First-principles data

formula, symmetry, functional, share of the lattice thermal conductivity that is tunnelling between modes in r2SCAN at 300 K [%], ratio of the best direction's lattice thermal conductivity to the worst's at 300 K by the Boltzmann equation in r2SCAN, lattice thermal conductivity in its worst direction at 300 K by the Boltzmann equation in r2SCAN [W/(m K)], "mean width of the phonons, as a share of their frequency, in r2SCAN at 300 K [%]", mean lattice thermal conductivity at 300 K by the Boltzmann equation in r2SCAN [W/(m K)], lab value
diopside (CaMgSi₂O₆), No. 15, Boltzmann equation in r2SCAN, 7.20, 1.82, 5.81, 1.3, 7.74, thermal conductivity 4.933 W/(m K) (diopside)